Calculated properties

DFT (r2SCAN) predicts that tetragonal TaIr2Cu [I4/mmm] has a mean Bader basin volume (Ta) of 11.7 Å³, a mean Bader basin volume (Ir) of 17.8 Å³ and a mean Bader basin volume (Cu) of 10.6 Å³.
DFT (r2SCAN) predicts that B13C2 [R-3m] has a superconducting gap of 4.2 meV, a gap spread of 17 %, a London penetration depth of 81 nm, a coherence length of 11 nm, a Sommerfeld coefficient with phonon enhancement of 13 mJ/(K² mol of formula units) and a states of both spins at Fermi level of 0.20 per eV per atom.
DFT (r2SCAN) gives Ba4SnSb [I41/amd] a formation energy of -0.92 eV per atom.
DFT (PBEsol) gives monoclinic MgCo2O3 [C2/m] a density of states within about 0.4 eV of the Fermi level of 0.831 states/eV per atom, a spin polarisation near the Fermi level of -81.32 % and a largest spin moment on one atom of 2.576 μB.
PET-OMat-S (machine-learned potential) gives antiperovskite Mn4N [Pm-3m] a lowest optical phonon at the zone centre (negative if imaginary) of 97.98 cm⁻¹.
r2SCAN+rVV10 gives monoclinic Al2SnBr8 [C2/m] a mean Bader charge (Al) of 2.36 e, a mean Bader charge (Sn) of 1.22 e and a mean Bader charge (Br) of -0.74 e.
DFT (r2SCAN) predicts that tetragonal NaLaW2O8 (sodium lanthanum double tungstate) [I-4] has a shear modulus of 30.8 GPa, a Young's modulus of 80.8 GPa, a Poisson ratio of 0.31, a density of 6.57 g/cm³, a hydrostatic bulk modulus of 71.2 GPa and a universal anisotropy index of 0.63.
DFT (r2SCAN) gives monoclinic Cu2Cr3TaS8 [Pm] a states at Fermi level with spin-orbit coupling of 0.18 per eV per atom and a cohesive energy with spin-orbit coupling of 4.40 eV/atom.
PET-OMat-S (machine-learned potential) gives rhombohedral Pt3Cu4 [R3m] a shear modulus (Hill average) of 69.11 GPa, a Young's modulus (Hill average) of 184.1 GPa, an elastic constant C11 of 319.8 GPa, an elastic constant C12 of 128.1 GPa, an elastic constant C13 of 120.1 GPa and an elastic constant C33 of 270.5 GPa.
DFT (r2SCAN) predicts that orthorhombic Ba2Ag5GaAl4 [Amm2] has a nearest neighbours (Ag–Al) of 2.63 Å, a nearest neighbours (Ag–Ga) of 2.71 Å and a nearest neighbours (Ba–Ag) of 3.44 Å.
DFT (r2SCAN) gives rhombohedral CaSc3In4 [R-3m] a resistivity times mean free path along worst axis of 20.3 ×10⁻¹⁶ Ω m².
MACE-MPA-0 (machine-learned potential) gives monoclinic Cd2Si2PSb3 [C2] a shear modulus (Hill average) of 15.21 GPa, a Young's modulus (Hill average) of 41.00 GPa, a Poisson's ratio (Hill average) of 0.348, a longitudinal speed of sound in a polycrystal of 3.632 km/s, a transverse speed of sound in a polycrystal of 1.753 km/s and an elastic Debye temperature of 192.3 K.
HSE06 + SOC predicts that p-type carriers in monoclinic InGaAl2O6 [C2/c] has a Seebeck coefficient at 600 K (doping 1e+18 per cm³) of 723 μV/K, a Seebeck coefficient at 600 K (doping 1e+19 per cm³) of 525 μV/K, a Seebeck coefficient at 600 K (doping 1e+20 per cm³) of 328 μV/K and a Seebeck coefficient at 600 K (doping 1e+21 per cm³) of 140 μV/K.
r2SCAN+rVV10 gives a (010)-oriented surface of orthorhombic In4Se3 (tetraindium triselenide) [Pnnm] (outermost layer InSe, subsurface In and Se, from the bulk band edges) a surface ionization energy of 4.78 eV.
r2SCAN + SOC predicts that cubic Fr2RbScCl6 [Fm-3m] has a valence spin splitting of 0.00 meV, a valence spin splitting coefficient α of 0.00 eV Å, a conduction spin splitting of 0.00 meV and a conduction spin splitting coefficient α of 0.00 eV Å.
r2SCAN+rVV10 with HSE06 band edges predicts that the Ni(Si) defect in tetragonal SiSe2 (silicon(IV) selenide) [I-42d] (at the chemical potential limit most favorable to the defect) has a formation energy with Fermi level at valence band top (charge +2) of 1.70 eV, a formation energy with Fermi level at valence band top (charge +1) of 1.51 eV, a formation energy with Fermi level at valence band top (charge 0) of 1.79 eV, a formation energy with Fermi level at valence band top (charge -1) of 2.83 eV, a formation energy with Fermi level at valence band top (charge -2) of 4.78 eV and a formation energy with Fermi level at valence band top (charge -3) of 8.37 eV.
DFT (r2SCAN) predicts that Co as a dilute alloying solute in TiN (titanium(III) nitride) (remark: it replaces Ti) has a heat of solution at saturation of 0.94 eV, a change of volume of -0.6 Å³ per solute atom and a solute moment of 2.0 μB.
DFT (r2SCAN) gives rhombohedral Cu3ZnSi [R-3m] a field gradient Vzz (Cu) of -1.94 ×10²¹ V/m², a field gradient's asymmetry (Cu) of 0.43, a quadrupole coupling size (Cu) of 10.3 MHz, a highest NQR line (Cu) of 5.32 MHz, a field gradient Vzz (Zn) of 6.11 ×10²¹ V/m² and a field gradient's asymmetry (Zn) of 0.00.
r2SCAN+rVV10 predicts that non-crystalline Al0.6La0.4O1.5 (remark: a learned potential made the glass) has a mean Born charge (Al) of 2.67 e, a mean Born charge (La) of 3.97 e and a mean Born charge (O) of -2.12 e.
r2SCAN+rVV10 gives orthorhombic BaDyCuTe3(130) [Cmcm] (remark: 4f levels left out) a surface ionization energy of 4.25 eV.
hybrid DFT (HSE06) gives the N(i) defect in AlN (aluminium nitride) a zero phonon line (electron capture at charge 0) of 2.86 eV, a relaxation energy (electron capture at charge 0) of 1.21 eV, an emission peak if radiative (electron capture at charge 0) of 1.65 eV and an emission width at 300 K (electron capture at charge 0) of 0.81 eV.
DFT (r2SCAN) gives orthorhombic Pd6Ag5Zn [Cmmm] an interband ε2 (0.5 eV) of 14, an interband ε2 (0.75 eV) of 11, an interband ε2 (1 eV) of 15, an interband ε2 (1.25 eV) of 15, an interband ε2 (1.5 eV) of 16 and an interband ε2 (2 eV) of 17.
SOGGA predicts that a sheet of Mn2SSe2 (two layers, turned 180°, Se over Se) has a density of states within about 0.2 eV of the Fermi level of 0.454 states/eV per atom, a spin polarisation near the Fermi level of 30.49 % and a largest spin moment on one atom of 3.731 μB.
DFT (r2SCAN) predicts that cubic Np(BH4)3 [Fm-3c] has a mean Bader basin volume (Np) of 19.2 Å³, a mean Bader basin volume (B) of 3.5 Å³ and a mean Bader basin volume (H) of 9.7 Å³.